DFT results

When Ba2FeSe3 (Pnma) is calculated with r2SCAN+rVV10, the field gradient Vzz (Fe) is -13.9 ×10²¹ V/m² and the field gradient's asymmetry (Fe) is 0.06.
We ran r2SCAN meta-GGA on Fe4NiPd2Pt2 (C2/m) and found that its field gradient Vzz (Ni) is 1.36 ×10²¹ V/m², its field gradient's asymmetry (Ni) is 0.42, its quadrupole coupling size (Ni) is 5.33 MHz, its highest NQR line (Ni) is 2.74 MHz, its field gradient Vzz (Pd) is -2.05 ×10²¹ V/m² and its field gradient's asymmetry (Pd) is 0.57.
We ran r2SCAN meta-GGA on PPt8Sr2 (Amm2) and found that its field gradient Vzz (Sr) is 2.93 ×10²¹ V/m², its field gradient's asymmetry (Sr) is 0.50, its quadrupole coupling size (Sr) is 21.6 MHz, its highest NQR line (Sr) is 3.52 MHz, its field gradient Vzz (P) is 3.37 ×10²¹ V/m² and its field gradient's asymmetry (P) is 0.62.
When Ca2PdRh4Sb3 (P-4m2) is calculated with r2SCAN meta-GGA, the field gradient Vzz (Ca) is 1.30 ×10²¹ V/m², the field gradient's asymmetry (Ca) is 0.56, the quadrupole coupling size (Ca) is 1.28 MHz, the highest NQR line (Ca) is 0.266 MHz, the field gradient Vzz (Pd) is -1.54 ×10²¹ V/m² and the field gradient's asymmetry (Pd) is 0.00.